Pt5Si4 (I4/m, #87) by DFT-r2SCAN → density 12.04 g/cc, crystal binding energy relative to isolated atoms 5.80 eV atom⁻¹, total density of states (TDOS) at E_F 0.304 per eV per atom
AgSbF4 (I41md, #109) by DFT-r2SCAN → density 4.58 g/cc
As2Se (C2/m, #12) by rev-vdW-DF2 → density 5.36 g/cc, formation energy with respect to competing phases 82 meV atom⁻¹, total density of states (TDOS) at E_F 0.04 per eV per atom
Mn3Co (P63/mmc, #194) by DFT-PBEsol → density 9.152 g/cc, mean nearest-neighbour distance 2.398 angstrom, a-axis lattice constant 4.905 angstrom, c 3.896 angstrom, mean bond length between the Co site and its 12 nearest neighbours 2.442 angstrom
Pt2O2(SeO3) (P21/m) by r²SCAN+rVV10 → density 8.87 g/cc, formation energy with respect to competing phases 74 meV atom⁻¹, crystal binding energy relative to isolated atoms 4.26 eV atom⁻¹
MgTaCo2 (P4/mmm, #123) by DFT-r2SCAN → density 9.368 g/cc, mean nearest-neighbour distance 2.607 angstrom, a-axis lattice constant 3.039 angstrom, c 6.203 angstrom, mean bond length between the Co site and its 14 nearest neighbours 2.827 angstrom
TiW3N6 (P63/mcm) by DFT-r2SCAN → density 10.24 g/cc, crystal binding energy relative to isolated atoms 6.46 eV atom⁻¹, total density of states (TDOS) at E_F 0.14 per eV per atom
wurtsalt ZnZrN2 by DFT-r2SCAN → density 6.24 g/cc, formation energy with respect to competing phases -57 meV atom⁻¹, crystal binding energy relative to isolated atoms 5.31 eV atom⁻¹